AgSrSi3 (I4mm, No. 107), +1.2% biaxial strain in the (110) plane by DFT-r2SCAN => lowest zone-centre optic mode frequency (negative when imaginary) 94.55 cm^-1